Within r2SCAN+rVV10, titanium arsenide (Ti₂As) (P6₃/mmc, No. 194) is found to have a cell volume V of 106.3 Å³ and a number of atoms in the cell of 6.
ordered Mg₀.₅Zn₀.₅O (R3̄m, No. 166) was studied in PET-OMAD-S (machine-learned potential), where its cell volume V (hexagonal axes, 12 atoms) equals 114.5 Å³.
Within PBEsol, hafnium titanium nitride (HfTi₂N₃) (P3̄m1, No. 164) is found to have a cell volume V of 60.14 Å³ and a number of atoms in the cell of 6.
Within rVV10, orthorhombic bismuth selenide is found to have a cell volume V (20 atoms) of 592.2 Å³ and a volume per atom of 29.61 Å³.
Within PET-OMAD-S+D3(BJ) (machine-learned potential), Mg₄SnSi₃N₈ (P3m1, No. 156) is found to have a cell volume V (16 atoms) of 181.3 Å³.
Within PBEsol, palladium copper antimonide (PdCu₂Sb₂) (Pmn2₁, No. 31) is found to have a cell volume V (80 atoms) of 1482 Å³ and a volume per atom of 18.53 Å³.
Within PBE, cesium tin selenide (Cs₂SnSe₃) (C2/m, No. 12) is found to have a cell volume V (24 atoms) of 1032 Å³.
Within r2SCAN+U, TlV2(P2O7)2 (P-1) is found to have a cell volume V (21 atoms) of 265.2 Å³ and a volume per atom of 12.63 Å³.
the Pt-Pd-Au compound PtPd₆Au (Fm3̄m, No. 225) was studied in SevenNet-l3i5 (machine-learned potential), where its cell volume V equals 503.5 Å³ and its number of atoms in the cell equals 32.
Li₂CdGeSe₃Te (Cm, No. 8) was studied in PBEsol, where its cell volume V (16 atoms) equals 405.5 Å³.
Within r²SCAN, Er5Si4 (P21/c) is found to have a cell volume V of 808.2 Å³, a number of atoms in the cell of 36 and a volume per atom of 22.45 Å³.
the Mo-Mn-Cd-Al compound MoMnCdAl₉ (P6̄m2, No. 187) was studied in PET-OMat-S (machine-learned potential), where its cell volume V equals 201.2 Å³, its number of atoms in the cell equals 12 and its volume per atom equals 16.77 Å³.
Within r2SCAN+rVV10, rubidium hafnium sulfide (Rb₂HfS₃) (Cmcm, No. 63) is found to have a cell volume V of 720.7 Å³ and a number of formula units Z of 4.
Ca₂Pd₂Al₄SiGe (Amm2, No. 38) was studied in HSE06, where its cell volume V (20 atoms) equals 375.3 Å³.
Within PBE, hafnium tungsten oxide (HfWO₅) (Pmn2₁, No. 31) is found to have a cell volume V of 203.4 Å³ and a number of atoms in the cell of 14.
rubidium potassium gold sulfide (Rb₃KAu₆S₅) (P31m, No. 157) was studied in r2SCAN+rVV10, where its cell volume V equals 424.1 Å³, its number of atoms in the cell equals 15 and its volume per atom equals 28.27 Å³.
Ba₂Zn₂GePb (Amm2, No. 38) was studied in PBEsol, where its cell volume V equals 351.7 Å³ and its number of atoms in the cell equals 12.
barium technetium nitride (BaTcN₃) (Cmcm, No. 63) was studied in PBEsol, where its cell volume V equals 315.6 Å³ and its number of formula units Z equals 4.
NaUIBr₄ (C2/m, No. 12) was studied in r2SCAN+U, where its cell volume V equals 1192 Å³ and its number of formula units Z equals 4.
C₁₈H₁₂F₄ (P1̄, No. 2) was studied in r2SCAN+rVV10, where its cell volume V equals 329.1 Å³, its number of atoms in the cell equals 34 and its volume per atom equals 9.680 Å³.
Within r²SCAN, BaAs₂B₂O₇ (R32, No. 155) is found to have a cell volume V (hexagonal axes, 36 atoms) of 461.9 Å³.
Within r²SCAN, Ba2MgGa3Ge4 (P-4m2) is found to have a cell volume V (10 atoms) of 233.9 Å³.
Within HSE06, scandium disilicide (Cmcm, No. 63) is found to have a cell volume V of 199.6 Å³ and a number of formula units Z of 4.
Ba₃SrIn₂Ga₂O₁₀ (P1, No. 1) was studied in MACE-MPA-0 (machine-learned potential), where its cell volume V equals 290.9 Å³, its number of atoms in the cell equals 18 and its volume per atom equals 16.16 Å³.
chromium manganese boride (CrMnB₄) (P6̄m2, No. 187) was studied in PBE, where its cell volume V (6 atoms) equals 47.58 Å³.
Sr₂PoS (P4/mmm, No. 123) was studied in PET-MAD-S 1.6 (machine-learned potential), where its cell volume V (Z = 1) equals 135.1 Å³.
Within r²SCAN, Zr₃GeB₄ (P6̄m2, No. 187) is found to have a cell volume V (Z = 1) of 100.6 Å³.
Within HSE06, ordered Mg₀.₂₅Hg₀.₇₅S (I4̄2m, No. 121) is found to have a cell volume V (16 atoms) of 401.3 Å³.
Sn₂GeAl₅ (P3m1, No. 156) was studied in PET-MAD-S 1.6 (machine-learned potential), where its cell volume V equals 179.0 Å³ and its number of atoms in the cell equals 8.
Within PET-OMAD-S (machine-learned potential), NaBiW2O8 (I-4) is found to have a cell volume V of 315.8 Å³ and a number of atoms in the cell of 24.
the Co-Pt compound Co₁₃Pt₃ (P6̄m2, No. 187) was studied in r²SCAN, where its cell volume V equals 187.8 Å³, its number of atoms in the cell equals 16 and its volume per atom equals 11.74 Å³.
PbGeSeTe (R3m, No. 160) was studied in PET-MAD-S 1.6 (machine-learned potential), where its cell volume V (hexagonal axes, Z = 3) equals 354.6 Å³ and its volume per atom equals 29.55 Å³.